Crystal & Space group & Case & Functional & Result \\
\hline
TbCuC₂ (terbium copper carbide) & Amm2, no. 38 & - & GGA-PBEsol & density of states within about 0.2 eV of the Fermi energy 1.841 states/eV per atom; mean Fermi speed 0.838 10⁵ m/s; spin polarization ratio near the Fermi energy -88.11 %; largest atomic spin magnetic moment 5.819 μB \\
Li4P2S6 & P-3m1 & self-trapped electron & r²SCAN & E$_{trap}$ 0.68 eV; energy level below the conduction band minimum 1.94 eV; structural distortion energy ΔE$_{dist}$ 1.26 eV; hopping activation energy E$_a$ 0.41 eV \\
Ba3In2O5Se & P4/mmm & - & r²SCAN & average phonon frequency of the Ba atoms 94 cm^-1; average phonon frequency of the In atoms 181 cm^-1; average phonon frequency of the O atoms 336 cm^-1; average phonon frequency of the Se atoms 98 cm^-1 \\
CGaMg$_3$ & No. 221 & - & r²SCAN & average volume per atom 17 Å³/atom \\